DFT results

Calculations on Sr3SbAs in Pnma with r2SCAN+rVV10 yield a net magnetisation of 0.00 μB per formula unit.

With r2SCAN+rVV10, we obtain for LuSbTe in P4/nmm a net magnetisation of 0.00 μB per formula unit.

With TASK, we obtain for HfV2SSe5 in P3m1 (remark: another spin order may be lower) a net magnetisation of 2.11 μB per formula unit.

Calculations on CaIF in P4/nmm with r2SCAN meta-GGA yield a net magnetisation of 0.00 μB per formula unit.

With v2-sregTM, we obtain for CoPtNi2 in P4/mmm a net magnetisation of 3.62 μB per formula unit.

With r2SCAN+U, we obtain for NiCl2 (nickelous chloride) in Pnnm a net magnetisation of 0.00 μB per formula unit.

Calculations on ZrS5 in Cmcm with r2SCAN+D4 yield a net magnetisation of 0.00 μB per formula unit.

Calculations on CaMoF6 in R-3m with r2SCAN meta-GGA (remark: another spin order may be lower) yield a net magnetisation of 2.0 μB per formula unit.

Calculations on cubic monostrontium ruthenate in Pm-3m with r2SCAN meta-GGA (remark: not the ground state; doubtful) yield a net magnetisation of 2.29 μB per formula unit.

With GGA-PBEsol, we obtain for MnFe4Co2Pd in I4/mmm (remark: another spin order may be lower) a net magnetisation of 17.22 μB per formula unit.

With HSE06 hybrid DFT, we obtain for Ti2Nb3CrN6 in Cm (remark: another spin order may be lower) a net magnetisation of 1.85 μB per formula unit.

With r2SCAN meta-GGA, we obtain for Ni6ZnGa5 in P-6m2 a net magnetisation of 0.00 μB per formula unit.

With HSE06 hybrid DFT, we obtain for LaAlSiO in P4/nmm a net magnetisation of 0.00 μB per formula unit.

With r2SCAN+rVV10, we obtain for P2Se5 (diphosphorus pentaselenide) in Fdd2 a net magnetisation of 0.00 μB per formula unit.

With PBEsol+SOC, we obtain for Co3Al in Fm-3m a net magnetisation of 3.91 μB per formula unit.

Calculations on La2Co12Si7 in P-6 with r2SCAN meta-GGA yield a net magnetisation of 0.00 μB per formula unit.

Calculations on K6Gd4O9 in P2/m with r2SCAN meta-GGA yield a net magnetisation of 0.00 μB per formula unit.

With HISS, we obtain for Ce2O2Te (cerium oxytelluride) in I4/mmm a net magnetisation of 2.0 μB per formula unit.

Calculations on ZnIn3SnN5 in P2_1 with r2SCAN+rVV10 yield a net magnetisation of 0.00 μB per formula unit.

Calculations on VCoGe in F-43m with r2SCAN meta-GGA yield a net magnetisation of 0.00 μB per formula unit.

With HSE06 hybrid DFT, we obtain for Sc2Mn2PbSi in Imma (remark: another spin order may be lower) a net magnetisation of 7.75 μB per formula unit.

With r2SCAN+rVV10, we obtain for PtRh2Se5 in R-3m a net magnetisation of 0.00 μB per formula unit.

Calculations on Zr2VS2Se4 in P3m1 with DFT-LDA (remark: another spin order may be lower) yield a net magnetisation of 1.05 μB per formula unit.

Calculations on Cr2O3 in Immm with LDA+U (remark: not the ground state) yield a net magnetisation of 6.0 μB per formula unit.